Simulation summary

Calculations on NiPd4Al5 [P4/mmm] with DFT (r2SCAN) yield an atomic volume of 13.7 A^3/atom.
With DFT (r2SCAN), we obtain for PdInSn [Fmmm] a Pd 4d orbital occupancy per atom of 9.3, a band center ε_4d − EF of occupied Pd states of -3.55 eV, an In 5s orbital occupancy per atom of 1.2, a band center ε_5s − EF of occupied In states of -5.17 eV, an In 5p orbital occupancy per atom of 1.9 and a band center ε_5p − EF of occupied In states of -3.74 eV.
Calculations on Rh3Pt3Au2Zn4 [I4/mmm] (-2.4% uniaxial strain along [001], other dimensions held) with DFT (r2SCAN) yield a mean NN distance of 2.596 angstrom, a minimum first-shell distance around Rh of 2.556 angstrom and a distance from rhodium to the furthest atom in its first coordination sphere of 2.976 angstrom.
With DFT (r2SCAN), we obtain for beta-Ca a 300 K resistivity of 8-nm-wide square nanowires from r2SCAN, corrected for spin-orbit interaction where applicable of 26.6 μΩ cm, a Drude relaxation time at 300 K (r2SCAN, with any spin-orbit correction) of 22.7 fs, a Ziman resistivity ρe-ph at T = 77 K (r²SCAN plus SOC correction, if any) of 1.94 μΩ cm, a bare plasma frequency from the r2SCAN functional, after any correction for spin-orbit effects of 4.88 eV, a (1/ρ)(dρ/dT) of the phonon-limited resistivity at 300 K in r2SCAN with any SOC correction of 0.343 % per K and a ratio of worst-direction to best-direction resistivity in r2SCAN, after any SOC correction of 1.00.
Calculations on C24H40O2 [P-1] with r2SCAN+rVV10 yield a bulk modulus K of 12 GPa.
Calculations on VCrAl [P3m1] with DFT (r2SCAN) yield a bulk modulus K of 110 GPa.
Calculations on PtPbSeTe [Pmn21] with DFT (LDA) yield a density of electronic states g(E) within roughly 0.2 eV on either side of the Fermi level of 0.443 states/eV per atom.
Calculations on Ba12PdAu6 [R-3] with DFT (r2SCAN) yield a DOS at EF with SOC of 0.83 per eV per atom.
Calculations on neutral interstitial Y (Y_i) in Y2RuPt3Ga4 [P-4m2] (30-atom cell, chemical potentials of the pure elements) with hybrid DFT (HSE06) (remark: doubtful: it includes the strain energy of another functional's geometry) yield a formation enthalpy of 3.15 eV.
With r2SCAN with spin–orbit coupling, we obtain for Ag2SnSe2S [Cmc21] (remark: The undoped crystal's own electrons and holes change the coefficient by 10 μV/K or more up to 10¹⁸ per cm³ at 300 K, up to 10¹⁹ at 600 K and up to 10²⁰ at 900 K, and the second set's often at heavier doping and lower temperature too. Those values, of which some even have their sign reversed, hang on the gap, and on giving electrons and holes the same relaxation time. r2SCAN usually makes a gap too narrow. HSE06 gives these bands a gap of 0.80 eV) an a-axis Seebeck coefficient αa (undoped, T = 300 K) of -317 μV K⁻¹, an a-axis Seebeck coefficient αa (undoped, T = 600 K) of -184 μV K⁻¹, an a-axis Seebeck coefficient αa (undoped, T = 900 K) of -148 μV K⁻¹, an undoped b-axis Seebeck coefficient at 300 K of -370 μV K⁻¹, an undoped b-axis Seebeck coefficient at 600 K of -176 μV K⁻¹ and an undoped b-axis Seebeck coefficient at 900 K of -121 μV K⁻¹.
With r2SCAN with spin–orbit coupling, we obtain for TlDyS2 [R-3m] an intrinsic carrier conc. (T = 900 K) of 3.4e+15 per cm³.
With r2SCAN+U, we obtain for CaNi(SO4)2 [C2/m] an average QTAIM atomic volume of Ca of 12.4 Å^3, an average QTAIM atomic volume of Ni of 8.8 Å^3, an average QTAIM atomic volume of S of 3.5 Å^3 and an average QTAIM atomic volume of O of 14.6 Å^3.
With r2SCAN+U+rVV10, we obtain for Rb3CrCl6 [R-3c] an E_f of -1.95 eV per atom.
With DFT (r2SCAN), we obtain for the neutral Mo vacancy (Vac_Mo) (next to 8 Mo) in V3Mo5 [Im-3m] (32-atom supercell) a density of electronic states g(E) within roughly 0.4 eV on either side of the Fermi level of 0.751 states/eV per atom.
With r2SCAN+rVV10, we obtain for glassy Pb0.5Zr0.5O1.5 (remark: a learned potential made the glass; this method failed its lab check; its conductivities tend to be low) a κAF at 300 K of 0.529 W m⁻¹ K⁻¹ and a thermal diffusivity (300 K) of 0.263 mm²/s.
Calculations on C7H8O2 [P21/c] with r2SCAN+rVV10 yield an average QTAIM charge of C of 0.25 e, an average QTAIM charge of H of 0.08 e and an average QTAIM charge of O of -1.18 e.
Calculations on Ta3Nb2W [Imma] with DFT (r2SCAN) yield a closest Ta–W contact distance of 2.79 angstrom and a closest Ta–Nb contact distance of 2.84 angstrom.
With DFT-PBEsol, we obtain for NaAc2OsSe6 [Fm-3m] a density of electronic states g(E) within roughly 0.2 eV on either side of the Fermi level of 0.952 states/eV per atom.
Calculations on Ni3O4 [Cmmm] (absolute temperature 600 K) with r2SCAN+U yield a κ_lat of 11 W m⁻¹ K⁻¹, a monoisotopic lattice thermal conductivity of 11 W m⁻¹ K⁻¹, a lattice thermal conductivity at a grain size of 100 nm of 7.5 W m⁻¹ K⁻¹, a lattice thermal diffusivity αL of 2.8 mm²/s, a CV/V of 3.84 MJ/(m³ K) and a heat-capacity-weighted anharmonic linewidth-to-frequency ratio in percent of 2.4.
With hybrid DFT (HSE06), we obtain for Ba6Te2Se3S [C2/m] a calculated band-gap energy of 2.45 eV.
With r2SCAN+U, we obtain for Cs2MnP2O7 [Pnma] a specific heat at constant volume at 298 K of 0.429 J g⁻¹ K⁻¹.
Calculations on Sr2AuGaP [P21/m] with r2SCAN+rVV10 yield a real permittivity ε′ at 633 nm of 6.7 and a dielectric loss factor ε″ at 633 nm wavelength of 6.4.
With hybrid DFT (HSE06), we obtain for a (11-1)-oriented surface of Cd2Si2AsP3 [C2] (As termination above CdSi, from the bulk band edges) a conduction band minimum below the vacuum level of 3.76 eV.
Calculations on BeCd2HgS4 [I-42m] with PET-OMat-S (machine-learned potential) (remark: without LO-TO splitting) yield a highest phonon wavenumber at q = 0 (without LO–TO splitting) of 484 cm^-1.